Calculated properties

According to r2SCAN, V2NiB2 in P4/mbm has a bulk modulus K of 279 GPa.
According to r2SCAN, the magnesium phosphide MgP₂ in Pna2₁ has a bulk modulus K of 59 GPa.
According to r2SCAN, the strontium tin selenide SrSn₃Se₄ in Pm has a bulk modulus K of 25 GPa.
At the r2SCAN level, BaIrZnIn in R3m shows a bulk modulus K of 58 GPa.
According to r²SCAN+rVV10, Y₅BTe₄ in I4 has a bulk modulus K of 63 GPa.
At the r2SCAN level, intermetallic SrPd₃Bi₂ in C2/m shows a bulk modulus K of 80 GPa.
At the rVV10 level, the indium telluride In₂Te₅ in C2/m shows a bulk modulus K of 22 GPa.
At the r2SCAN level, intermetallic Y₆In₅Al in Cmmm shows a bulk modulus K of 62 GPa.
At the r2SCAN level, the yttrium actinium beryllium oxide YAc₃Be₄O₁₀ in P1 shows a bulk modulus K of 144 GPa.
According to r²SCAN+rVV10, La6P5S in C2/m has a bulk modulus K of 80 GPa.
At the BEEF-vdW level, the lithium ytterbium telluride LiYbTe₂ in R3̄m shows a bulk modulus K of 34 GPa.
At the r2SCAN level, ErMn2Si2 in I4/mmm shows a bulk modulus K of 133 GPa.
According to r²SCAN+rVV10, Mg2Al2Se5 in P-3m1 has a bulk modulus K of 40 GPa.
According to PET-MAD-S 1.6 (machine-learned potential), In₂Ga₃BP₆ in Pmm2 has a bulk modulus K of 83 GPa.
At the r2SCAN level, Ba2(O2)F6 in P-1 shows a bulk modulus K of 39 GPa.
At the r²SCAN+rVV10 level, PdSe in R-3m shows a bulk modulus K of 67 GPa.